Simulation summary

compound & symmetry & functional & result \\
\hline
rock-salt NaH & - & DFT-PBE & unit cell volume 112.9 Å³; number of formula units Z 4 \\
PdNi2 & Immm & PET-OMat-S (machine-learned potential) & unit cell volume (6 atoms) 74.43 Å³ \\
Rb2Ca2O3(O2)5 & Pm & DFT-PBE & unit cell volume 267.9 Å³; number of formula units Z 1 \\
CuFe(NO)(CN)5 & I4mm & r2SCAN+rVV10 & unit cell volume (Z = 2) 541.5 Å³ \\
LiCdSb & P63mc & PET-OMat-S (machine-learned potential) & unit cell volume (6 atoms) 151.2 Å³ \\
ZnY2F8 & C2/m & DFT (r2SCAN) & unit cell volume 288.5 Å³; number of formula units Z 2; volume per atom 13.11 Å³ \\
Rb$_{3}$GeO$_{3}$ & C2/m & DFT (r2SCAN) & unit cell volume (Z = 4) 579.9 Å³ \\
RaV$_{2}$F$_{6}$ & P6$_{3}$/mmc & r2SCAN+U & unit cell volume 290.5 Å³; number of atoms in the cell 18; volume per atom 16.14 Å³ \\
La2NiAuGe4 & Amm2 & SevenNet-0 (machine-learned potential) & unit cell volume (Z = 2) 336.7 Å³; volume per atom 21.04 Å³ \\
MgZr$_{4}$Pd & P4/mmm & DFT (r2SCAN) & unit cell volume (6 atoms) 129.4 Å³ \\
Rb$_{4}$HgS$_{3}$ & Cc & r2SCAN+rVV10 & unit cell volume (Z = 4) 1074 Å³; volume per atom 33.57 Å³ \\
RbBe$_{2}$(BO$_{3}$)F$_{2}$ & R32 & DFT (r2SCAN) & unit cell volume (hexagonal axes, 27 atoms) 337.5 Å³ \\
Ba9In4 & I4/m & PET-OMAD-S (machine-learned potential) & unit cell volume 1121 Å³; number of formula units Z 2 \\
ordered Sb$_{0.5}$PAs$_{0.5}$Ga & Imm2 & PET-OMAD-S (machine-learned potential) & unit cell volume (12 atoms) 266.7 Å³; volume per atom 22.22 Å³ \\
ordered In$_{0.5}$Ga$_{0.5}$P$_{0.75}$As$_{0.25}$ & Cm & DFT (r2SCAN) & unit cell volume (16 atoms) 377.6 Å³ \\
wurtzite MgTe & P63mc & DFT-PBE & unit cell volume (4 atoms) 137.9 Å³; volume per atom 34.48 Å³ \\
ordered CuIn$_{0.5}$Ga$_{0.5}$S$_{2}$ & I$\bar{4}$ & DFT-PBEsol & unit cell volume (16 atoms) 314.8 Å³ \\
Mn$_{2}$Co$_{5}$Si$_{12}$ & I4/mmm & DFT (r2SCAN) & unit cell volume (38 atoms) 469.3 Å³; volume per atom 12.35 Å³ \\
Hf3TiNb2N6 & C2/m & DFT-PBE & unit cell volume 266.6 Å³; number of formula units Z 2 \\
CoNiAs & F$\bar{4}$3m & PET-OMat-S (machine-learned potential) & unit cell volume (12 atoms) 158.9 Å³ \\
rock-salt LuTe & Fm$\bar{3}$m & PBE+D3 & unit cell volume (Z = 4) 217.4 Å³ \\
akimotoite (MgSiO$_{3}$) & R$\bar{3}$ & SevenNet-0 (machine-learned potential) & unit cell volume (hexagonal axes, 30 atoms) 272.3 Å³ \\
NaCaCuCl$_{4}$ & Pnma & DFT (r2SCAN) & unit cell volume (28 atoms) 679.0 Å³ \\
Ba$_{2}$Ag$_{5}$SbSe$_{5}$S & Cm & DFT (r2SCAN) & unit cell volume 715.7 Å³; number of formula units Z 2 \\
monoclinic Al2Cu2SSeTe2 & C2 & HISS & unit cell volume 378.1 Å³; number of formula units Z 2 \\
Mg$_{2}$YPd$_{2}$ & I4/mmm & DFT (LDA) & unit cell volume 191.0 Å³; number of formula units Z 2 \\
HfZrAu3In3 & Fmm2 & DFT-PBE & unit cell volume 1306 Å³; number of atoms in the cell 64 \\
La$_{3}$IrPt & C2/m & DFT-PBEsol & unit cell volume 595.6 Å³; number of formula units Z 4 \\
In$_{2}$AlAs$_{2}$Sb & P3m1 & DFT (r2SCAN) & unit cell volume 172.4 Å³; number of formula units Z 1 \\
NaLi$_{3}$F$_{4}$ & Pm$\bar{3}$m & DFT-PBEsol & unit cell volume 75.21 Å³; number of formula units Z 1 \\
KBiP2Se6 & Pc & r2SCAN+rVV10 & unit cell volume (20 atoms) 530.8 Å³ \\
Ir$_{5}$Co & P2/m & DFT (r2SCAN) & unit cell volume 82.08 Å³; number of atoms in the cell 6; volume per atom 13.68 Å³ \\